Simulation summary

SnAgP₁₄ [Pnma, #62] by DFT-r2SCAN → E_coh 3.36 eV atom⁻¹, N(E_F) 0.25 per eV per atom, band-structure Sommerfeld coefficient γ_band 9.6 mJ/(mol K²), mass density 3.12 g/cc, DFT+SOC formation energy -0.018 eV atom⁻¹
InPd₂Dy [Fm3̄m, #225] by DFT-r2SCAN → energy above the convex hull 0.0 meV per atom, N(E_F) 0.48 per eV per atom, band-structure Sommerfeld coefficient γ_band 4.56 mJ/(mol K²), mass density 10.66 g/cc
AlSr₃ [Cmcm, #63] by DFT-r2SCAN → energy above the convex hull 47 meV per atom, E_coh 2.33 eV atom⁻¹, N(E_F) 0.55 per eV per atom, band-structure Sommerfeld coefficient γ_band 5.24 mJ/(mol K²), mass density 2.74 g/cc
Ag₂CuMg₃Y₃ [P6̄2m, #189] by DFT-r2SCAN → energy above the convex hull 0.0 meV per atom, E_coh 3.27 eV atom⁻¹, N(E_F) 0.79 per eV per atom, band-structure Sommerfeld coefficient γ_band 16.74 mJ/(mol K²), mass density 5.01 g/cc
Zr₂HfSe₆ [P3̄m1, #164] by r2SCAN+rVV10 → phonon entropy at 50 K 37.8 J/(mol K), phonon entropy at 100 K 117.9 J/(mol K), phonon entropy at 200 K 244.8 J/(mol K), phonon entropy at 298 K 328.5 J/(mol K), phonon entropy at 600 K 481.5 J/(mol K), phonon entropy at 1000 K 595.8 J/(mol K)
BaPt2GeSb [P21/m] by DFT-r2SCAN → energy above the convex hull 13 meV per atom, E_coh 4.83 eV atom⁻¹, N(E_F) 0.44 per eV per atom, band-structure Sommerfeld coefficient γ_band 5.20 mJ/(mol K²), mass density 10.58 g/cc, DFT+SOC formation energy -0.835 eV atom⁻¹
FeGe2 [I4/mcm], -2.4% uniaxial strain along [001], other dimensions held by PBEsol+DMFT → Sommerfeld parameter γ 31.83 mJ/(mol K²)
LaTiO₃ (lanthanum titanium trioxide) [P6₃/mmc, #194] by PBEsol+DMFT → Sommerfeld parameter γ 17.935 mJ/(mol K²)
AgMgSc [P6̄2m, #189] by DFT-r2SCAN → energy above the convex hull 6 meV per atom, E_coh 3.05 eV atom⁻¹, N(E_F) 0.84 per eV per atom, band-structure Sommerfeld coefficient γ_band 5.91 mJ/(mol K²), mass density 4.73 g/cc
(100) Al₅Ni₂Nb surface [I4/mmm, #139], film 3.9 angstroms in thickness by PBEsol+DMFT → Sommerfeld parameter γ 12.352 mJ/(mol K²)
AuZn:Pt,In (5 Pt_Au per 10 Au sites, 1 In_Zn per 10 Zn sites) by DFT-r2SCAN (remark: it fails the test of stability) → volume change vs. the unreacted elements -4.29 %, enthalpy of formation -0.393 eV/atom, reaction energy for formation from competing phases 0.038 eV/atom
CaFeN3 [Pmma] by DFT-r2SCAN → energy above the convex hull 88 meV per atom, E_coh 4.67 eV atom⁻¹, N(E_F) 0.20 per eV per atom, band-structure Sommerfeld coefficient γ_band 2.30 mJ/(mol K²), mass density 3.33 g/cc
NiLaSb [P6₃/mmc, #194] by PBEsol+DMFT → Sommerfeld parameter γ 3.468 mJ/(mol K²)
Sn₃Y₁₀Te₃ [P6̄2m, #189] by r2SCAN+rVV10, harmonic → upper limit of the r2SCAN phonon spectrum 211 cm⁻¹, vibrational entropy S_vib at 298 K (r2SCAN) 635 J/(mol K), phonon ω_min (r2SCAN, negative if imaginary, else 0) 0 cm⁻¹, RMS displacement of Sn along one axis at 0 K (r2SCAN) 0.0369 angstrom, centroid of the Sn-projected phonon DOS calculated with r2SCAN 119 cm⁻¹, ⟨F⟩_Sn (r²SCAN) 110 N/m
Cu3I4 [P-43m] by r2SCAN+rVV10 → energy above the convex hull 0.0 meV per atom, E_coh 2.82 eV atom⁻¹, N(E_F) 0.64 per eV per atom, band-structure Sommerfeld coefficient γ_band 10.50 mJ/(mol K²), mass density 5.69 g/cc, DFT+SOC formation energy -0.210 eV atom⁻¹
Sr2MgRh3Zn4 [P-4m2] by DFT-r2SCAN → energy above the convex hull 81 meV per atom, E_coh 3.10 eV atom⁻¹, N(E_F) 0.41 per eV per atom, band-structure Sommerfeld coefficient γ_band 9.6 mJ/(mol K²), mass density 6.55 g/cc
Ru3Ag2NiAl2 [P4/mmm] by PBEsol+DMFT → Sommerfeld parameter γ 40.120 mJ/(mol K²)
HfZrZn17 [R3m] by DFT-r2SCAN → energy above the convex hull 11 meV per atom, E_coh 2.11 eV atom⁻¹, N(E_F) 0.22 per eV per atom, band-structure Sommerfeld coefficient γ_band 9.9 mJ/(mol K²), mass density 8.25 g/cc, DFT+SOC formation energy -0.157 eV atom⁻¹
CsCm₂F₈ [C2/m, #12] by DFT-r2SCAN → energy above the convex hull 0.0 meV per atom, E_coh 5.13 eV atom⁻¹, N(E_F) 0.61 per eV per atom, band-structure Sommerfeld coefficient γ_band 1.73 ×10⁻⁴ k_B/K per atom, mass density 7.29 g/cc, net magnetic moment 13 μB per formula unit
Ni₃CaCs₄F₁₂ [R3̄m, #166] by r2SCAN+U → heat capacity at constant volume (50 K) 128 J/(mol K), heat capacity at constant volume (100 K) 264 J/(mol K), heat capacity at constant volume (200 K) 398 J/(mol K), heat capacity at constant volume (298 K) 446 J/(mol K), heat capacity at constant volume (600 K) 484 J/(mol K), heat capacity at constant volume (1000 K) 494 J/(mol K)
Ni₂Zr₂Sb [P4/mbm, #127] by DFT-r2SCAN → energy above the convex hull 42 meV per atom, E_coh 5.25 eV atom⁻¹, N(E_F) 0.41 per eV per atom, band-structure Sommerfeld coefficient γ_band 4.80 mJ/(mol K²), mass density 8.16 g/cc, DFT+SOC formation energy -0.601 eV atom⁻¹
SrCo3Ga2 [P6/mmm] by PBEsol+DMFT → Sommerfeld parameter γ 53.244 mJ/(mol K²)
Zr4Ru3Pd [Pmmm] by DFT-r2SCAN → energy above the convex hull 49 meV per atom, E_coh 6.38 eV atom⁻¹, N(E_F) 0.63 per eV per atom, band-structure Sommerfeld coefficient γ_band 11.92 mJ/(mol K²), mass density 9.13 g/cc
NiCo₅ [P4/mmm, #123] by PBEsol+DMFT → Sommerfeld parameter γ 79.44 mJ/(mol K²)